formula; space group; method; result
scandium titanium niobium boride ScTiNbB6; P-6m2; r²SCAN; "shear modulus 253 GPa; Young's modulus 568 GPa"
lanthanum hydride La2H5; I4_1/amd; r²SCAN; "shear modulus 42.0 GPa; Young's modulus 106 GPa; Poisson ratio 0.26; density 5.30 g/cm³; hydrostatic bulk modulus 72.7 GPa; universal anisotropy index 1.8"
Ca(SH)Br; P63mc; r²SCAN+rVV10; "shear modulus 8 GPa; Young's modulus 21 GPa"
magnesium vanadium oxide Mg2VO3; P-3m1; r²SCAN+U; "shear modulus 125 GPa; Young's modulus 303 GPa"
NaPb2IO6; P2_1/c; r²SCAN; "shear modulus 27.6 GPa; Young's modulus 72.5 GPa; Poisson ratio 0.31; density 7.77 g/cm³; hydrostatic bulk modulus 63.6 GPa; universal anisotropy index 0.35"
barium cerium manganese oxide Ba4CeMn3O12; R-3m; r²SCAN+U; "shear modulus 43.3 GPa; Young's modulus 116 GPa; Poisson ratio 0.34; density 6.19 g/cm³; hydrostatic bulk modulus 124 GPa; universal anisotropy index 1.6"
BaBiF7; Pa-3; r²SCAN; "shear modulus 22.4 GPa; Young's modulus 58.5 GPa; Poisson ratio 0.31; density 6.27 g/cm³; hydrostatic bulk modulus 50.7 GPa; universal anisotropy index 0.95"
tungsten oxide W2O3; R-3c; r²SCAN; "shear modulus 193 GPa; Young's modulus 481 GPa"
Ni2TiRe2TeO14; P-31c; r²SCAN+U+rVV10; "shear modulus 37 GPa; Young's modulus 92 GPa"
lanthanum bismuth oxide LaBiO4; P2_1/c; r²SCAN; "shear modulus 54.8 GPa; Young's modulus 143 GPa; Poisson ratio 0.31; density 7.64 g/cm³; hydrostatic bulk modulus 124 GPa; universal anisotropy index 0.39"
GeMoO4; C2/m; r²SCAN; "shear modulus 126 GPa; Young's modulus 326 GPa"
barium lanthanum copper oxide Ba4La2Cu6O13; Fmmm; r²SCAN; "shear modulus 49.6 GPa; Young's modulus 129 GPa; Poisson ratio 0.30; density 6.43 g/cm³; hydrostatic bulk modulus 105 GPa; universal anisotropy index 0.61"
lanthanum manganese iron silicide La2Mn3FeSi4; P-4m2; r²SCAN; "shear modulus 73.5 GPa; Young's modulus 174 GPa; Poisson ratio 0.18; density 5.65 g/cm³; hydrostatic bulk modulus 91.4 GPa; universal anisotropy index 0.21"
BaFe2O3(OH)2·9H2O; P-1; r²SCAN+rVV10; "shear modulus 11 GPa; Young's modulus 29 GPa"
LaGa; Pm-3m; r²SCAN; "shear modulus 30.7 GPa; Young's modulus 77.9 GPa; Poisson ratio 0.27; density 6.45 g/cm³; hydrostatic bulk modulus 56.6 GPa; universal anisotropy index 1.0"
V4WMn3 intermetallic; P4/mmm; r²SCAN; "shear modulus 97.7 GPa; Young's modulus 229 GPa; Poisson ratio 0.17; density 8.45 g/cm³; hydrostatic bulk modulus 117 GPa; universal anisotropy index 0.04"